Simulation summary

Formula, Space group, System, Functional, Cubic anharmonicity of the forces at classical thermal amplitudes as a percentage of the harmonic term, Percentage contribution of four-phonon processes to the scattering of heat-carrying phonons, Tunnelling contribution as a percentage of thermal conductivity
La3InCrS7, P1, at 300 K, DFT-r2SCAN, 19, 14, 35
CaAlSiO4F, C2/c, at 600 K, DFT-r2SCAN, 18, 16, 26